{"compound": "LiMoO6Sb", "space_group": "P3, no. 143", "method": "the learned potential PET-MAD, at its own relaxed structure and not DFT's", "mean atomic volume of the MLFF-optimized structure [Å³ per atom]": 12.23, "MLIP formation energy (MLIP-relaxed structures) [eV/atom]": -1.782, "MLIP energy above competing phases (MLIP-relaxed structures) [meV/atom]": 161}
{"compound": "ordered Hg0.5Cd1.5PI", "space_group": "P21, no. 4", "method": "the learned potential PET-MAD, at its own relaxed structure and not DFT's", "mean atomic volume of the MLFF-optimized structure [Å³ per atom]": 33.11, "MLIP formation energy (MLIP-relaxed structures) [eV/atom]": -0.386, "MLIP energy above competing phases (MLIP-relaxed structures) [meV/atom]": -9}
{"compound": "MnNi3P", "space_group": "P4/nmm, no. 129", "method": "the learned potential PET-OMATPES, at its own relaxed structure and not DFT's", "mean atomic volume of the MLFF-optimized structure [Å³ per atom]": 11.42, "MLIP formation energy (MLIP-relaxed structures) [eV/atom]": -0.369, "MLIP energy above competing phases (MLIP-relaxed structures) [meV/atom]": 101}
{"compound": "Ag2Ca3NaO6", "space_group": "C2, no. 5", "method": "the learned potential PET-MAD, at its own relaxed structure and not DFT's", "mean atomic volume of the MLFF-optimized structure [Å³ per atom]": 13.40, "MLIP formation energy (MLIP-relaxed structures) [eV/atom]": -1.875, "MLIP energy above competing phases (MLIP-relaxed structures) [meV/atom]": 54}